Computed values

LiMnRhO4 (P4122), element: Li; HSE06; avg. E_bind per Li atom 4.85 eV; average potential vs. Li metal for complete Li removal 4.85 V; Li-induced volumetric strain with respect to the empty framework -0.3 %; calculated electronic band gap of the fully Li-deintercalated structure 1.57 eV
RhBiSb(001) (P2_1/c); r²SCAN; surface formation energy 0.86 J m-2
Y2PdPt3In2 (P3m1); r²SCAN; DOS at the Fermi level (SOC included) 0.58 per eV per atom
CaSb4O9 (P2/c); HSE06; V/N 13.8 A^3/atom
andalusite-type Al2GeO5; r²SCAN; V/N 11.3 A^3/atom
Sb6SSe3Te5 (P1), neutral Te interstitial, 30-atom cell, from the pure elements; LDA (remark: doubtful: it includes the strain energy of another functional's geometry); defect formation enthalpy ΔHf 1.24 eV
LuWN2 (Pnma); r2SCAN+rVV10 (remark: without scattering by electrons; metallic, and in good metals electrons carry most of the heat; the lattice part leaves out scattering by electrons, so may be too high); lattice thermal conductivity along the a axis at 300 K from the Boltzmann transport equation with r2SCAN 22.21 W/(m·K); κL along b at 300 K (r2SCAN, phonon BTE) 35.35 W/(m·K); lattice contribution to the c-axis thermal conductivity at 300 K from Boltzmann transport theory at the r2SCAN level 21.10 W/(m·K); average lattice thermal conductivity κL at 300 K without isotope scattering (Boltzmann transport equation, r2SCAN) 26.79 W/(m·K); lattice contribution to the thermal conductivity at 300 K, maximized over direction (Boltzmann equation, r2SCAN functional) 35.35 W/(m·K)
PdTeS (C2/m); r²SCAN; S 3p PDOS per atom integrated over occupied states 4.3; centre of gravity of the occupied S 3p states with respect to the Fermi energy -4.38 eV
W2CuCS2 (P3m1); r²SCAN; V/N 14.3 A^3/atom
Ni7Pt2 (P-31m); LDA; electronic DOS in a window of about ±0.2 eV centered on the Fermi energy 1.709 states/eV per atom; spin polarization ratio near the Fermi energy -71.33 %; maximum spin magnetic moment on a single atom 0.674 μ_B
La2AgIn (Fm-3m); r²SCAN; 11 component of the elastic stiffness tensor in Voigt notation 59.8 GPa; 12 component of the elastic stiffness tensor in Voigt notation 44.5 GPa; 44 component of the elastic stiffness tensor in Voigt notation 24.2 GPa
BePbN2 (I-42d); r²SCAN; V/N 11.9 A^3/atom
Sr4As2O (I4/mmm), O vacancy; DD-RSH-CAM (remark: further charges may be stable); double donor level (+/2+) above Ev 0.29 eV; double donor level (+/2+) below Ec 1.78 eV; donor level (0/+) above Ev 1.72 eV; donor level (0/+) below Ec 0.35 eV
amorphous Ge39P12Se27S22; r2SCAN+rVV10 (remark: a learned potential made the glass); electronic contribution to the dielectric constant 9.50; static dielectric constant ε0 16.9
Mg2Cd3S4Se (R3m), +0.75% biaxial strain in the (10-10) plane; PBEsol; minimum optical phonon frequency ω_min at the Γ point (imaginary modes negative) 26.54 cm⁻¹
cubic spinel ZnAl2S4; HSE06; calculated minimum direct energy gap 3.46 eV
Sc8Ru2Ga(100) (Imm2), outermost layer Sc8Ru2Ga, subsurface Sc8Ru2Ga; r²SCAN; WF 3.46 eV
CuZnCr4Se8 (F-43m); r²SCAN; phonon free energy at 50 K 32 meV/atom; phonon free energy at 100 K 28 meV/atom; phonon free energy at 200 K 10 meV/atom; phonon free energy at 298 K -19 meV/atom; phonon free energy at 600 K -150 meV/atom; phonon free energy at 1000 K -383 meV/atom
KFeF3 (Cmmm); r2SCAN+U; highest spin moment in any atom-centred sphere 3.46 μ_B; vs measured: KFeF3 (perovskite, Pm-3m): ordered moment = 4.4 μB (for Fe, neutron diffraction)
Fe3Ir2Pt (P4/mmm); r²SCAN; ħω_p 4.26 eV; root-mean-square Fermi velocity 4.29 ×10⁵ m/s; ρλ 12.5 ×10⁻¹⁶ Ω m²; plasma frequency along the direction where it is lowest 3.61 eV; maximum plasma frequency 5.33 eV; resistivity × MFP along the best axis 7.41 ×10⁻¹⁶ Ω m²
C8H20Cl4Se2Sn (P2_1/c); rVV10; calculated bandgap energy 2.24 eV
Y2Mn2Ga2Ge (C2/m); PBEsol; electronic DOS in a window of about ±0.2 eV centered on the Fermi energy 0.682 states/eV per atom
ordered SnI0.5Cl1.5 (C2/m); r2SCAN+rVV10; electric field gradient Vzz at I -26.8 ×10²¹ V/m²; η of the EFG at I 0.17; size of the I NMR quadrupolar coupling CQ 445 MHz; I NQR frequency ν_NQR (highest line) 133 MHz
CuInSiS4 (I-4); r²SCAN; distance to the convex hull 0.0 meV/atom; E_coh 3.95 eV atom⁻¹; ρ 3.64 g cm⁻³